First-principles data

r2SCAN with HSE06 band edges gives O vacancy in CaZn(CO3)2 (space group R-3) (in the growth that favours it most) a formation energy ΔEf with the Fermi level at the center of the bandgap of 2.39 eV. r2SCAN+rVV10 with HSE06 band edges gives an I substitutional on As (I_As) in zinc-blende InAs (in the growth that favours it most) (remark: further charges may be stable) a formation energy ΔEf with the Fermi level at the center of the bandgap of 0.48 eV. r2SCAN+rVV10 with HSE06 band edges gives a Re substitutional on Mo (Re_Mo) in Mo1 Te2 (space group P-6m2, #187) (site 2h at 1/3 2/3 0.32, in the growth that favours it most) a formation energy ΔEf with the Fermi level at the center of the bandgap of 0.88 eV. r2SCAN with HSE06 band edges predicts that antisite Ni on the Sb sublattice (Ni_Sb) in Ag1 Ni1 S3 Sb1 (space group P2₁2₁2₁, #19) (in the growth that favours it most) has a formation energy ΔEf with the Fermi level at the center of the bandgap of 1.17 eV. r2SCAN with HSE06 band edges gives an O substitutional on As (O_As) in As2 Ca1 Ga2 (space group R-3m, #166) (in the growth that favours it most) a formation energy ΔEf with the Fermi level at the center of the bandgap of 1.22 eV. r2SCAN+rVV10 with HSE06 band edges predicts that an O substitutional on Se (O_Se) in As1 Ge1 Se1 (space group Pnna, #52) (in the growth that favours it most) (remark: further charges may be stable) has a formation energy ΔEf with the Fermi level at the center of the bandgap of 0.71 eV. r2SCAN with HSE06 band edges gives a Mg substitutional on Na (Mg_Na) in Na1 O8 Pr1 Se2 (space group P-1, #2) (in equilibrium with the phases into which the crystal would decompose) a formation energy ΔEf with the Fermi level at the center of the bandgap of 1.19 eV. r2SCAN with HSE06 band edges predicts that a N substitutional on O (N_O) in ordered Sr₀.₂₅Ca₀.₇₅HfO₃ (space group Pm, #6) (site 2c at 0.69 0.31 0.66, in the growth that favours it most) (remark: further charges may be stable) has a formation energy ΔEf with the Fermi level at the center of the bandgap of 1.35 eV. r2SCAN+rVV10 with HSE06 band edges gives an Al substitutional on Zn (Al_Zn) in ordered Mg₀.₅Zn₀.₅Se (space group I-42d, #122) (in the growth that favours it most) a formation energy ΔEf with the Fermi level at the center of the bandgap of -0.36 eV. r2SCAN with HSE06 band edges gives Mg on Cu's site in Cu2ScInO4 (space group P-3m1) (in the growth that favours it most) (remark: further charges may be stable) a formation energy ΔEf with the Fermi level at the center of the bandgap of 2.00 eV. r2SCAN with HSE06 band edges predicts that a Mg substitutional on Er (Mg_Er) in Bi2 Cl1 Er1 O4 (space group P4/mmm, #123) (in the growth that favours it most) has a formation energy ΔEf with the Fermi level at the center of the bandgap of 1.20 eV. r2SCAN with HSE06 band edges predicts that a Cr substitutional on Zn (Cr_Zn) in Bi1 O6 V1 Zn2 (space group P-1, #2) (site 2i at 0.28 0.39 0.67, in the growth that favours it most) has a formation energy ΔEf with the Fermi level at the center of the bandgap of 1.14 eV. r2SCAN with HSE06 band edges predicts that interstitial H in NdEr3S6 (space group P21/m) (in the growth that favours it most) has a formation energy ΔEf with the Fermi level at the center of the bandgap of 1.11 eV. r2SCAN with HSE06 band edges gives F on O's site in Ba8Al10O5(BO3)12 (space group P-1) (site 2i at 0.06 0.29 0.87, in the growth that favours it most) a formation energy ΔEf with the Fermi level at the center of the bandgap of 0.49 eV. r2SCAN with HSE06 band edges gives a F substitutional on Te (F_Te) in Co1 Ge1 Te1 (space group Pbca, #61) (in the growth that favours it most) a formation energy ΔEf with the Fermi level at the center of the bandgap of 2.25 eV. r2SCAN with HSE06 band edges gives a S-site vacancy (V_S) in In1 Mg1 S4 Y1 (space group Imma, #74) (site 8h at 0 0.02 0.25, in the growth that favours it most) (remark: further charges may be stable) a formation energy ΔEf with the Fermi level at the center of the bandgap of 0.24 eV.